DFT results

compound & space group & method & remark & result \\
\hline
CuAu-ordered CuGaS2 & - & DFT-r2SCAN & - & volume of the conventional unit cell (4 atoms) 74.32 Å³ \\
Hg3S2Te2Zn & #156 & DFT-r2SCAN & - & volume of the conventional unit cell 232.1 Å³; number of atoms in the cell 8 \\
BaGaNdO4 & #19 & r2SCAN+U & - & cell volume (28 atoms) 414.4 Å³ \\
As2GeTe4 & #166 & r2SCAN+rVV10 & - & conventional cell volume (hexagonal axes) 577.3 Å³; number of formula units Z 3 \\
H4P4Ru & #15 & DFT-r2SCAN & - & volume of the unit cell (36 atoms) 450.0 Å³; volume per atom 12.50 Å³ \\
Sc2SnTe4 & #160 & rev-vdW-DF2 & - & unit cell volume (hexagonal axes, 21 atoms) 639.4 Å³; volume per atom 30.45 Å³ \\
F7K3Mg2 & #139 & DFT-r2SCAN & - & unit cell volume (24 atoms) 332.2 Å³; volume per atom 13.84 Å³ \\
AlIr2MnY & #119 & HSEsol & not the ground state & volume of the unit cell (Z = 2) 176.9 Å³ \\
CsKSr2Bi2 & P4mm & DFT-HSE06 & - & unit cell volume 292.0 Å³; number of atoms in the cell 6 \\
Ba2BiI4Rb3 & #10 & DFT-r2SCAN & - & volume of the unit cell (Z = 2) 997.2 Å³; volume per atom 49.86 Å³ \\
C18H12F4N2S2 & #14 & r2SCAN+rVV10 & - & volume of the conventional unit cell 804.1 Å³; number of formula units Z 2; volume per atom 10.58 Å³ \\
C16H12O2 & #14 & SevenNet-l3i5+D3(BJ) (machine-learned potential) & - & conventional cell volume 1122 Å³; number of atoms in the cell 120; volume per atom 9.349 Å³ \\
Nb2Ta4W5 & #2 & DFT-r2SCAN & - & volume of the conventional unit cell (11 atoms) 185.8 Å³ \\
YSc2AlN4 & Cm & DFT-PBEsol & - & cell volume V 182.4 Å³; number of atoms in the cell 16 \\
S6Sn2Ti & #12 & PET-OMAD-S+D3(BJ) (machine-learned potential) & - & unit cell volume 355.9 Å³; number of atoms in the cell 18 \\
α-Al & - & EAM (force field) & - & volume of the unit cell 66.43 Å³; number of atoms in the cell 4 \\